La2TiGaO6 in P4/mmm by PBEsol → cell volume (10 atoms) 117.7 Å³, volume per atom 11.77 Å³
Al5W in P6322 by r²SCAN → cell volume 180.8 Å³, number of atoms in the cell 12, volume per atom 15.07 Å³
NiEuSi2 in Cmcm by CHGNet 0.3.0 (machine-learned potential) (remark: not the ground state) → cell volume (16 atoms) 278.1 Å³
TaAlAg4 in F-43m by HSE06 → cell volume 430.1 Å³, number of atoms in the cell 24, volume per atom 17.92 Å³
GaSCl in P3m1 by r²SCAN+D4 → cell volume 70.44 Å³, number of atoms in the cell 3
Pt2CrO7 in P-3 by r²SCAN+rVV10 → cell volume 242.4 Å³, number of atoms in the cell 20, volume per atom 12.12 Å³
tetragonal WSi2 by MACE-MPA-0 (machine-learned potential) → cell volume (6 atoms) 81.06 Å³
EuCu10P4 in C2/m by PBE+U → cell volume 851.4 Å³, number of atoms in the cell 60
MgRh3Sr2 in R-3m by PBEsol → cell volume (hexagonal axes, 18 atoms) 351.5 Å³
Ta3C2P in P63/mmc by HSE12s → cell volume 148.7 Å³, number of atoms in the cell 12, volume per atom 12.39 Å³
BaCu in P63/mmc by PBEsol → cell volume 268.2 Å³, number of atoms in the cell 8
IrLaB in P213 by PBE → cell volume 217.4 Å³, number of formula units Z 4
CrYS3 in R3c by r²SCAN → cell volume (hexagonal axes, Z = 6) 615.6 Å³
Ta5NbIn2 in I4/mmm by r²SCAN → cell volume (16 atoms) 299.9 Å³
KNaThF6 in P-3 by r²SCAN → cell volume (18 atoms) 269.3 Å³, volume per atom 14.96 Å³
NbTaLiKS6 in R3 by PBEsol → cell volume (hexagonal axes) 621.8 Å³, number of formula units Z 3
Al2Ni in I41/amd by PBEsol → cell volume 166.8 Å³, number of atoms in the cell 12
TaWN2 in P3m1 by PET-MAD-S 1.6 (machine-learned potential) → cell volume 49.43 Å³, number of formula units Z 1
Ba2Li6In in P-3m1 by WC → cell volume (Z = 1) 252.4 Å³, volume per atom 28.04 Å³
ZnIrRuY2 in Imm2 by r²SCAN → cell volume (Z = 2) 199.1 Å³
MgGeAsP in I212121 by MS2 → cell volume 372.9 Å³, number of atoms in the cell 16
C12H4F4Cl2Se2 in P-1 by HSE06+D3 → cell volume 335.9 Å³, number of formula units Z 1
AlRu2Mo in Fm-3m by revPBE → cell volume (Z = 4) 231.2 Å³
Zn2SiO4 phase II by SevenNet-0 (machine-learned potential) → cell volume (Z = 4) 331.2 Å³